Within r2SCAN meta-GGA, monoclinic YAgAl (space group C2/m, #12) is found to have an absorption of a small sphere in water (400 to 700 nm) of 25 μm²/μm³ and an absorption of a small sphere in water (700 to 1350 nm) of 6.1 μm²/μm³.

Within r2SCAN meta-GGA, tetragonal ordered Sr$_{0.2}$Ca$_{0.8}$Mg (space group P4/mmm, #123) is found to have an absorption of a small sphere in water (400 to 700 nm) of 35 μm²/μm³ and an absorption of a small sphere in water (700 to 1350 nm) of 8.1 μm²/μm³.

Within r2SCAN meta-GGA, orthorhombic ScIrAl$_2$ (space group Cmcm, #63) is found to have an absorption of a small sphere in water (400 to 700 nm) of 18 μm²/μm³ and an absorption of a small sphere in water (700 to 1350 nm) of 5.4 μm²/μm³.

YPt2Zn4 (space group P42/mnm) was studied in r2SCAN meta-GGA, where its absorption of a small sphere in water (400 to 700 nm) equals 19 μm²/μm³ and its absorption of a small sphere in water (700 to 1350 nm) equals 4.8 μm²/μm³.

La4Rh3Cu (space group Pmm2) was studied in r2SCAN meta-GGA, where its absorption of a small sphere in water (400 to 700 nm) equals 14 μm²/μm³ and its absorption of a small sphere in water (700 to 1350 nm) equals 4.9 μm²/μm³.

Within r2SCAN meta-GGA, orthorhombic V$_4$Mn$_3$Ga (space group Pmmm, #47) is found to have an absorption of a small sphere in water (400 to 700 nm) of 11 μm²/μm³ and an absorption of a small sphere in water (700 to 1350 nm) of 6.1 μm²/μm³.

Within r2SCAN meta-GGA, tetragonal ordered BaMg$_{0.8}$Zn$_{0.2}$ (space group P4/mmm, #123) is found to have an absorption of a small sphere in water (400 to 700 nm) of 29 μm²/μm³ and an absorption of a small sphere in water (700 to 1350 nm) of 11 μm²/μm³.

rhombohedral ordered BiAs$_{0.5}$P$_{0.5}$ (space group R3m, #160) was studied in r²SCAN+rVV10, where its absorption of a small sphere in water (400 to 700 nm) equals 5.8 μm²/μm³ and its absorption of a small sphere in water (700 to 1350 nm) equals 2.4 μm²/μm³.

Within r2SCAN meta-GGA, tetragonal YAgAu (space group I4mm, #107) is found to have an absorption of a small sphere in water (400 to 700 nm) of 18 μm²/μm³ and an absorption of a small sphere in water (700 to 1350 nm) of 6.0 μm²/μm³.

orthorhombic YZr$_3$Ir$_2$ (space group Pmc2$_1$, #26) was studied in r2SCAN meta-GGA, where its absorption of a small sphere in water (400 to 700 nm) equals 13 μm²/μm³ and its absorption of a small sphere in water (700 to 1350 nm) equals 5.9 μm²/μm³.

Within r2SCAN meta-GGA, monoclinic Y$_6$PSe$_3$S$_2$ (space group C2/m, #12) is found to have an absorption of a small sphere in water (400 to 700 nm) of 39 μm²/μm³ and an absorption of a small sphere in water (700 to 1350 nm) of 6.6 μm²/μm³.

orthorhombic Zr$_3$Pt$_3$Zn$_2$Al (space group Amm2, #38) was studied in r2SCAN meta-GGA, where its absorption of a small sphere in water (400 to 700 nm) equals 14 μm²/μm³ and its absorption of a small sphere in water (700 to 1350 nm) equals 5.3 μm²/μm³.

orthorhombic HfZr$_2$NiCu$_2$Al$_3$ (space group Amm2, #38) was studied in r2SCAN meta-GGA, where its absorption of a small sphere in water (400 to 700 nm) equals 15 μm²/μm³ and its absorption of a small sphere in water (700 to 1350 nm) equals 4.9 μm²/μm³.

tetragonal Th$_5$PSe$_4$ (space group I4/mmm, #139) was studied in r²SCAN+rVV10, where its absorption of a small sphere in water (400 to 700 nm) equals 37 μm²/μm³ and its absorption of a small sphere in water (700 to 1350 nm) equals 4.4 μm²/μm³.

rhombohedral Sc$_3$Pt$_4$ (space group R-3, #148) was studied in r2SCAN meta-GGA, where its absorption of a small sphere in water (400 to 700 nm) equals 17 μm²/μm³ and its absorption of a small sphere in water (700 to 1350 nm) equals 5.1 μm²/μm³.

CuSb (space group P63/mmc) was studied in r2SCAN meta-GGA, where its absorption of a small sphere in water (400 to 700 nm) equals 15 μm²/μm³ and its absorption of a small sphere in water (700 to 1350 nm) equals 1.8 μm²/μm³.

orthorhombic TiRu$_3$P$_2$ (space group Pmc2$_1$, #26) was studied in r2SCAN meta-GGA, where its absorption of a small sphere in water (400 to 700 nm) equals 9.5 μm²/μm³ and its absorption of a small sphere in water (700 to 1350 nm) equals 2.2 μm²/μm³.

Within r2SCAN meta-GGA, ScRuH (space group Pmma) is found to have an absorption of a small sphere in water (400 to 700 nm) of 12 μm²/μm³ and an absorption of a small sphere in water (700 to 1350 nm) of 3.6 μm²/μm³.

Within r2SCAN meta-GGA, tetragonal LaZn$_6$Ga$_2$ (space group P4/mmm, #123) is found to have an absorption of a small sphere in water (400 to 700 nm) of 9.6 μm²/μm³ and an absorption of a small sphere in water (700 to 1350 nm) of 3.4 μm²/μm³.

tetragonal CaLa$_2$Al (space group P4/mmm, #123) was studied in r2SCAN meta-GGA, where its absorption of a small sphere in water (400 to 700 nm) equals 23 μm²/μm³ and its absorption of a small sphere in water (700 to 1350 nm) equals 4.9 μm²/μm³.

orthorhombic Ba$_2$RhIrN$_2$ (space group Pmmm, #47) was studied in r2SCAN meta-GGA, where its absorption of a small sphere in water (400 to 700 nm) equals 28 μm²/μm³ and its absorption of a small sphere in water (700 to 1350 nm) equals 6.1 μm²/μm³.

hexagonal ordered Ba$_{0.5}$Sr$_{0.5}$Ni$_2$Ge (space group P-6m2, #187) was studied in r2SCAN meta-GGA, where its absorption of a small sphere in water (400 to 700 nm) equals 27 μm²/μm³ and its absorption of a small sphere in water (700 to 1350 nm) equals 7.1 μm²/μm³.

orthorhombic Nb$_2$PtZn (space group Pmmm, #47) was studied in r2SCAN meta-GGA, where its absorption of a small sphere in water (400 to 700 nm) equals 13 μm²/μm³ and its absorption of a small sphere in water (700 to 1350 nm) equals 5.1 μm²/μm³.

Within r²SCAN+rVV10, RbK2Te3 (space group Cmcm) is found to have an absorption of a small sphere in water (400 to 700 nm) of 20 μm²/μm³ and an absorption of a small sphere in water (700 to 1350 nm) of 0.57 μm²/μm³.

orthorhombic Ni$_5$P$_2$ (space group Ibam, #72) was studied in r2SCAN meta-GGA, where its absorption of a small sphere in water (400 to 700 nm) equals 20 μm²/μm³ and its absorption of a small sphere in water (700 to 1350 nm) equals 4.8 μm²/μm³.

Within r2SCAN meta-GGA, cubic ScCo$_4$Cu (space group F-43m, #216) is found to have an absorption of a small sphere in water (400 to 700 nm) of 16 μm²/μm³ and an absorption of a small sphere in water (700 to 1350 nm) of 3.4 μm²/μm³.

Hf3Nb2Ga3 (space group P63/mcm) was studied in r2SCAN meta-GGA, where its absorption of a small sphere in water (400 to 700 nm) equals 14 μm²/μm³ and its absorption of a small sphere in water (700 to 1350 nm) equals 4.1 μm²/μm³.

Within r2SCAN meta-GGA, tetragonal Pt$_6$CuAl (space group P4/mmm, #123) is found to have an absorption of a small sphere in water (400 to 700 nm) of 14 μm²/μm³ and an absorption of a small sphere in water (700 to 1350 nm) of 3.8 μm²/μm³.

Within r2SCAN meta-GGA, orthorhombic Li$_2$TaO$_3$ (space group Immm, #71) is found to have an absorption of a small sphere in water (400 to 700 nm) of 24 μm²/μm³ and an absorption of a small sphere in water (700 to 1350 nm) of 13 μm²/μm³.

Within r2SCAN meta-GGA, tetragonal Sc$_4$Pd$_{15}$Bi (space group P4/mmm, #123) is found to have an absorption of a small sphere in water (400 to 700 nm) of 9.6 μm²/μm³ and an absorption of a small sphere in water (700 to 1350 nm) of 4.9 μm²/μm³.

orthorhombic Y$_3$Rh$_2$Si$_3$ (space group Cmcm, #63) was studied in r2SCAN meta-GGA, where its absorption of a small sphere in water (400 to 700 nm) equals 15 μm²/μm³ and its absorption of a small sphere in water (700 to 1350 nm) equals 5.9 μm²/μm³.

Within r2SCAN meta-GGA, orthorhombic Ca$_2$AlSi (space group Amm2, #38) is found to have an absorption of a small sphere in water (400 to 700 nm) of 17 μm²/μm³ and an absorption of a small sphere in water (700 to 1350 nm) of 4.9 μm²/μm³.